First-principles data

[r2SCAN meta-GGA] Fe₁₁Si₅ (space group Pm3̄m, no. 221) (remark: the magnetic order is undecided): net magnetic moment = 15.88 μB/formula unit
[r2SCAN+rVV10] Lu₂ThZrSb₂ (space group C2/m, no. 12): net magnetic moment = 0.00 μB/formula unit